{"compound": "Cs2KGaF6", "space_group": "Fm-3m", "method": "HSE", "computed energy gap [eV]": 8.86}
{"compound": "MoReS4", "space_group": "C2/m", "system": "isolated sheet, 2 ML", "method": "PBE+D3(BJ)", "energy of cleavage [J m⁻²]": 0.59}
{"compound": "Cu2FeGaTe4", "space_group": "P-4m2", "method": "r2SCAN+rVV10, averaged at 300 K", "average hole effective mass [m₀]": 0.83}
{"compound": "MnI2", "space_group": "Pnnm", "method": "r2SCAN+U+rVV10", "net spin moment [μB/atom]": 0.00}
{"compound": "MnTe", "space_group": "P4/nmm", "method": "r2SCAN+rVV10", "density ρ [g/cm³]": 5.27, "ΔE vs. competing phases [meV atom⁻¹]": -135, "crystal binding energy relative to isolated atoms [eV per atom]": 3.55, "experimental value": "MnTe (P63/mmc): cohesive energy 585 kJ/mol (heats of formation); MnTe (hexagonal, P63/mmc): density 6 g/cm³ (298 K)"}
{"compound": "potassium cobalt fluoride", "space_group": "P4/mmm", "system": "under uniaxial strain of -3% in the [100] direction", "method": "r²SCAN", "remark": "doubtful: the run may have ended in a false, metastable or unconverged electronic or spin state", "density of states within about 0.4 eV of the Fermi energy [states/eV per atom]": 0.499}
{"compound": "KCo2F6", "space_group": "Cm", "method": "r2SCAN+U", "density ρ [g/cm³]": 3.26, "ΔE vs. competing phases [meV atom⁻¹]": 40}
{"compound": "ThZr3Bi", "space_group": "I4/mmm", "method": "r2SCAN+rVV10", "density ρ [g/cm³]": 9.00, "crystal binding energy relative to isolated atoms [eV per atom]": 5.70, "total DOS at the Fermi energy [per eV per atom]": 0.73}